Within DFT-r2SCAN, Rh5Pd [Cmmm] is found to have a formation energy relative to the convex hull of 57 meV per atom, a cohesion energy of 5.16 eV atom⁻¹, a density of states at the Fermi energy of 1.45 per eV per atom, an unrenormalized Sommerfeld coefficient γ0 of 20.58 mJ/(mol K²) and a theoretical density of 12.35 g cm⁻³.
Ti4Pt3Cu4 [#71] was studied in DFT-r2SCAN, where its formation energy relative to the convex hull equals 31 meV per atom, its cohesion energy equals 5.23 eV atom⁻¹, its density of states at the Fermi energy equals 0.55 per eV per atom, its unrenormalized Sommerfeld coefficient γ0 equals 14.3 mJ/(mol K²), its theoretical density equals 11.02 g cm⁻³ and its ΔHf (incl. SOC) equals -0.561 eV atom⁻¹.
Within DFT-r2SCAN, Sc4Au3Sn [#166] is found to have a formation energy relative to the convex hull of 50 meV per atom, a cohesion energy of 4.49 eV atom⁻¹, a density of states at the Fermi energy of 0.48 per eV per atom, an unrenormalized Sommerfeld coefficient γ0 of 9.12 mJ/(mol K²), a theoretical density of 9.05 g cm⁻³ and a ΔHf (incl. SOC) of -0.809 eV atom⁻¹.
LaIrGe2 [Cmcm] was studied in DFT-r2SCAN, where its formation energy relative to the convex hull equals 0.0 meV per atom, its cohesion energy equals 5.60 eV atom⁻¹, its density of states at the Fermi energy equals 0.45 per eV per atom, its unrenormalized Sommerfeld coefficient γ0 equals 4.24 mJ/(mol K²), its theoretical density equals 9.48 g cm⁻³ and its ΔHf (incl. SOC) equals -0.890 eV atom⁻¹.
Within DFT-r2SCAN, Ca8In2Al [#71] is found to have a formation energy relative to the convex hull of 45 meV per atom, a cohesion energy of 2.58 eV atom⁻¹, a density of states at the Fermi energy of 0.36 per eV per atom, an unrenormalized Sommerfeld coefficient γ0 of 9.3 mJ/(mol K²) and a theoretical density of 2.68 g cm⁻³.
NiAl2Si2 [#71] was studied in DFT-r2SCAN, where its formation energy relative to the convex hull equals 98 meV per atom, its cohesion energy equals 4.46 eV atom⁻¹, its density of states at the Fermi energy equals 0.23 per eV per atom, its unrenormalized Sommerfeld coefficient γ0 equals 2.65 mJ/(mol K²) and its theoretical density equals 3.64 g cm⁻³.
Within DFT-r2SCAN, Y6As3TeS2 [C2/m] is found to have a formation energy relative to the convex hull of 38 meV per atom, a cohesion energy of 5.39 eV atom⁻¹, a density of states at the Fermi energy of 0.33 per eV per atom, an unrenormalized Sommerfeld coefficient γ0 of 9.4 mJ/(mol K²), a theoretical density of 5.40 g cm⁻³ and a ΔHf (incl. SOC) of -1.933 eV atom⁻¹.
Within DFT-r2SCAN, Ca4Ag2Ge [#166] is found to have a formation energy relative to the convex hull of 113 meV per atom, a cohesion energy of 2.94 eV atom⁻¹, a density of states at the Fermi energy of 0.29 per eV per atom, an unrenormalized Sommerfeld coefficient γ0 of 4.76 mJ/(mol K²) and a theoretical density of 3.86 g cm⁻³.